HSE06 run on Chevrel-phase Mo3S4, substitutional bromine impurity at the sulfur site (Br_S) (3-fold site), on 1 of 16 sublattice sites finished: calculated widest gap near the Fermi level = 0.736 eV, calculated gap between filled and empty levels = 0.000 eV [measured: undoped Mo3S4 (Mo6PbS8 type, R-3): band gap = 0 eV (a metal, no gap)]
r2SCAN run on tetragonal CaCu2Si2 (P4/nmm, No. 129) finished: unscreened plasma energy of free electrons = 6.08 eV, least unscreened plasma energy over polarisations = 5.57 eV, lowest plasmon = 15.43 eV, plasmonic quality −ε1/ε2 at 633 nm = 0.41, sunlight absorbed by an opaque piece = 37 %, daylight through a 10 nm film = 38 %
r²SCAN+rVV10 run on monoclinic La3RhC4 (C2/m, No. 12) finished: formation energy = -0.4 eV/atom
r2SCAN run on rhombohedral SrNi2In (R3m, No. 160) finished: mean Bader basin volume (Sr) = 21.2 Å³, mean Bader basin volume (Ni) = 18.4 Å³, mean Bader basin volume (In) = 29.1 Å³
r2SCAN run on WIr2 (Pnma) finished: volume = 15 Å³/atom
r2SCAN run on Rb2ZnCl2F2 (I4/mmm) finished: field gradient Vzz (Rb) = 3.45 ×10²¹ V/m², field gradient's asymmetry (Rb) = 0.00, quadrupole coupling size (Rb) = 11.1 MHz, highest NQR line (Rb) = 5.56 MHz, field gradient Vzz (Zn) = -5.60 ×10²¹ V/m², field gradient's asymmetry (Zn) = 0.00
r2SCAN run on hexagonal NaPt3B (P6/mmm, No. 191) finished: interband ε2 (3 eV) = 10, interband ε2 (5 eV) = 4.7
PET-OMat-S (machine-learned potential) run on tetragonal VTl2F4 (I4/mmm, No. 139), (001) plane strained biaxially by +0.8% finished: energy relative to the unstrained cell = 0.653 meV/atom, mean in-plane stress, positive in tension = 0.712 GPa
Stillinger-Weber (force field) run on CdHgZn4Te6 (P3m1) finished: lowest optical phonon at the zone centre (negative if imaginary) = 23.56 cm⁻¹
SevenNet-0 (machine-learned potential) run on LaZr4Se8 (R-3m), Br substituting for Se (3-fold site), 1 in 16 finished: substitution energy = 0.1 eV
r2SCAN run on AlB2-type zirconium boride, dilute Si solute (remark: it replaces B; with a chemical potential of -1.59 eV for the replaced atom) finished: heat of solution from its element = 0.60 eV
r2SCAN run on monoclinic Ca2AlTiO6 (C2/m, No. 12) finished: magnetisation = 0.11 T, spin polarisation at Fermi level = -92 %